Calculated properties

crystal & space group & system & functional & remark & specific surface energy [J m⁻²] \\
\hline
NaCl-type thorium monoarsenide(100) surface & - & ThAs-terminated, with ThAs beneath & r2SCAN+rVV10 & - & 1.05 \\
InZnZr2(110) surface & P4/mmm & thickness t = 4.3 Å & DFT-LDA & doubtful: it includes the strain energy of another functional's geometry & 1.80 \\
KNaNbO5Pr(101) surface & P4/nmm & Na-terminated, with 2 O beneath & r2SCAN meta-GGA & - & 0.66 \\
Co3Fe4(101) surface & I4/mmm & thickness t = 8.3 Å & PET-OMat-S (machine-learned potential) & - & 2.70 \\
HgO6Sb2(0001) surface & P-31m & - & r2SCAN meta-GGA & may be polar & 1.30 \\
thiospinel Co2S4Zn(100) surface & - & without spin polarization & r2SCAN meta-GGA & - & 0.96 \\
S2SbY4(012) surface & Cmcm & - & r2SCAN+rVV10 & - & 1.09 \\
Au8In(100) surface & C2/m & thickness t = 4.3 Å & DFT-LDA & doubtful: it includes the strain energy of another functional's geometry & 1.72 \\
Ca3GeN3(2-1-13) surface & R-3 & - & r2SCAN meta-GGA & - & 1.12 \\
In14CrGe6S28 & P1 & (011) surface & r2SCAN meta-GGA & - & 0.16 \\
BaDy2NiO5(011) surface & Immm & terminated by half a plane of Ba, with O beneath & r2SCAN+U & - & 1.21 \\
cadmium sulphide (CdS) & R3m & (11-20) facet, thickness t = 6.2 Å & r2SCAN meta-GGA & - & 0.48 \\